DFT results

With HSE, we obtain for LuMoO4I [C2/m, No. 12] a D_calc of 5.789 g/cm³, a mean NN distance of 2.015 Å, a length of lattice vector a of 12.88 Å, a unit cell dimension b of 5.625 Å, a length of lattice vector c of 7.426 Å and a ∠(a, c) of the conventional cell of 99.90 °.

With GGA-PBEsol, we obtain for RuCuBi2O6 [R3] (remark: not the ground state) a D_calc of 8.617 g/cm³, a mean NN distance of 2.013 Å, a length of lattice vector a of 5.654 Å, a length of lattice vector c of 14.17 Å and an average distance from the Cu site to its 3 nearest neighbors of 1.923 Å.

With r²SCAN+rVV10, we obtain for K4SeBr2 [I4_1/amd, No. 141] a D_calc of 2.58 g/cm³ and an atomization energy per atom of 2.98 eV atom⁻¹.

Calculations on orthorhombic BaCu2Se2 with r²SCAN+rVV10 yield a D_calc of 6.57 g/cm³, an E_hull (compound itself excluded from the hull) of -6 meV per atom and an atomization energy per atom of 4.23 eV atom⁻¹.

With r²SCAN+rVV10, we obtain for Be2Si2As3P [C2] a D_calc of 3.76 g/cm³, an E_hull (compound itself excluded from the hull) of 3 meV per atom and an atomization energy per atom of 4.10 eV atom⁻¹.

Calculations on amorphous Co84Y16 with r²SCAN (remark: a learned potential made the glass) yield a material density of 7.66 g/cm³.

Calculations on Ag2ZnPbSe4 [I-4, No. 82] with r²SCAN yield a D_calc of 6.151 g/cm³, a mean NN distance of 2.531 Å, a length of lattice vector a of 6.086 Å, a length of lattice vector c of 11.72 Å and an average distance from the Pb site to its 4 nearest neighbors of 2.684 Å.

With r²SCAN, we obtain for HfTiNb4 [Amm2] (1 + 1 superlattice) a D_calc of 8.938 g/cm³, a mean NN distance of 2.732 Å, a length of lattice vector a of 4.908 Å, a unit cell dimension b of 3.376 Å, a length of lattice vector c of 13.41 Å and an average distance d_avg from Ti to the 14 nearest atoms of 3.083 Å.

Calculations on amorphous 41.1Bi2O3·45TiO2·14La2O3 with r²SCAN+rVV10 (remark: a learned potential made the glass) yield a material density of 7.119 g/cm³, a modulus of elasticity in tension of 61.188 GPa, an avg. CN of cations of 5.566, a bond length (mean) of 2.240 Å and an energy of formation of -2.405 eV atom⁻¹.

Calculations on Na4Cr3UO14 [P-1, No. 2] with r²SCAN+rVV10 yield a D_calc of 3.86 g/cm³, an E_hull (compound itself excluded from the hull) of -23 meV per atom and an atomization energy per atom of 5.07 eV atom⁻¹.

Calculations on Sc3B3N [Cmcm] with GGA-PBEsol yield a D_calc of 3.86 g/cm³, an E_hull (compound itself excluded from the hull) of 51 meV per atom and a total density of states (TDOS) at E_F of 0.35 per eV per atom.

Calculations on NaMo2(PO4)3 [C2, No. 5] with r²SCAN+U yield a D_calc of 3.44 g/cm³.

With r²SCAN, we obtain for In2IrO5 [C2/c, No. 15] a D_calc of 8.41 g/cm³, an E_hull (compound itself excluded from the hull) of 118 meV per atom and an atomization energy per atom of 4.66 eV atom⁻¹.

With GGA-PBEsol, we obtain for Zr5Te6 [P-3m1, No. 164] a D_calc of 7.38 g/cm³, an E_hull (compound itself excluded from the hull) of 27 meV per atom and a total density of states (TDOS) at E_F of 0.53 per eV per atom.

With r²SCAN+rVV10, we obtain for amorphous Nb50Zr50 oxide (remark: a learned potential made the glass) a material density of 4.972 g/cm³, a modulus of elasticity in tension of 102.306 GPa, an avg. CN of cations of 6.203, a bond length (mean) of 2.066 Å and an energy of formation of -3.224 eV atom⁻¹.

Calculations on Ni2Pd [Fd-3m] with r²SCAN yield a D_calc of 10.2 g/cm³.